First-principles data

SrSCl [Immm, orthorhombic] / r2SCAN+rVV10 / net magnetic moment: 0.00 μB/formula unit
ZnBa$_2$Ge$_3$ [P6/mmm, hexagonal] / r²SCAN / net magnetic moment: 0.00 μB per formula unit
CdCsAs [P6$_3$/mmc, hexagonal] / r2SCAN+rVV10 / magnetic moment per formula unit: 0.00 μB
Cu$_2$MgCd$_3$O$_6$ [P31m, trigonal] / WC (remark: another spin order may be lower) / magnetic moment: 1.99 μB per formula unit